Computed values

TbRuGe in Pnma, No. 62 was studied in r2SCAN, where its bare Drude plasma energy equals 2.88 eV, its minimum principal-axis bare plasma energy ħω_p,min equals 2.07 eV, its lowest volume plasmon energy E_p equals 16.72 eV, its solar absorptance of an opaque sample equals 49 %, its fraction of daylight transmitted by a 10-nm-thick film equals 29 % and its width of the hyperbolic frequency range equals 0.00 eV.
Within r2SCAN, Ba2Pt4Zn3In in P-4m2, No. 115 is found to have a bare Drude plasma energy of 4.08 eV, a minimum principal-axis bare plasma energy ħω_p,min of 2.91 eV, a lowest volume plasmon energy E_p of 10.53 eV, a LSPR quality factor −ε′/ε″ (λ = 633 nm) of 0.53, a solar absorptance of an opaque sample of 39 % and a fraction of daylight transmitted by a 10-nm-thick film of 36 %.
SrCaCuSb2 in Cmc21, No. 36 was studied in r2SCAN+rVV10, where its bare Drude plasma energy equals 2.43 eV, its minimum principal-axis bare plasma energy ħω_p,min equals 1.62 eV, its lowest volume plasmon energy E_p equals 1.34 eV, its transparency window width above the plasmon energy equals 0.00 eV, its solar absorptance of an opaque sample equals 66 % and its fraction of daylight transmitted by a 10-nm-thick film equals 58 %.
CaRuGa4 in Pmma, No. 51 was studied in r2SCAN, where its bare Drude plasma energy equals 4.04 eV, its minimum principal-axis bare plasma energy ħω_p,min equals 2.58 eV, its lowest volume plasmon energy E_p equals 14.20 eV, its solar absorptance of an opaque sample equals 46 %, its fraction of daylight transmitted by a 10-nm-thick film equals 21 % and its width of the hyperbolic frequency range equals 0.00 eV.